Simulation summary

[r2SCAN] tetragonal Nb5P4 (space group I4/m, No. 87): average QTAIM charge of Nb = 1.01 e, average QTAIM charge of P = -1.27 e
[r2SCAN+U] AlCrAsO6 (space group P-31c): average QTAIM charge of Al = 2.59 e, average QTAIM charge of Cr = 2.07 e, average QTAIM charge of As = 2.90 e, average QTAIM charge of O = -1.26 e
[r2SCAN+rVV10] tetragonal Ba4SbTe2 (space group I4_1/amd, No. 141): average QTAIM charge of Ba = 1.26 e, average QTAIM charge of Sb = -2.08 e, average QTAIM charge of Te = -1.49 e
[r2SCAN] tetragonal RhCoTiSc (space group P4mm, No. 99): average QTAIM charge of Sc = 1.50 e, average QTAIM charge of Ti = 1.40 e, average QTAIM charge of Co = -1.33 e, average QTAIM charge of Rh = -1.58 e
[r2SCAN] CeNbO4Cl (space group C2/m): average QTAIM charge of Ce = 2.45 e, average QTAIM charge of Nb = 2.76 e, average QTAIM charge of O = -1.14 e, average QTAIM charge of Cl = -0.65 e
[r2SCAN] orthorhombic GaIn5Y6 (space group Cmmm, No. 65): average QTAIM charge of Y = 1.41 e, average QTAIM charge of In = -1.39 e, average QTAIM charge of Ga = -1.49 e
[r2SCAN] trigonal NbTa3C2As2 (space group P3m1, No. 156): average QTAIM charge of Ta = 1.62 e, average QTAIM charge of Nb = 1.47 e, average QTAIM charge of C = -1.97 e, average QTAIM charge of As = -1.19 e
[r2SCAN+rVV10] Y2MgSe (space group R-3m): average QTAIM charge of Y = 1.33 e, average QTAIM charge of Mg = -1.03 e, average QTAIM charge of Se = -1.63 e
[r2SCAN] hexagonal VTiC2 (space group P6_3/mmc, No. 194): average QTAIM charge of Ti = 1.77 e, average QTAIM charge of V = 1.55 e, average QTAIM charge of C = -1.66 e
[r2SCAN] Mg2Rh2Ga3 (space group C2/m): average QTAIM charge of Mg = 1.58 e, average QTAIM charge of Rh = -1.63 e, average QTAIM charge of Ga = 0.03 e
[r2SCAN+U] tetragonal dicesium neptunate (space group I4/mmm, No. 139): average QTAIM charge of Cs = 0.85 e, average QTAIM charge of Np = 2.81 e, average QTAIM charge of O = -1.13 e
[r2SCAN] orthorhombic Au3NiBa8 (space group C222, No. 21): average QTAIM charge of Ba = 0.83 e, average QTAIM charge of Ni = -1.62 e, average QTAIM charge of Au = -1.66 e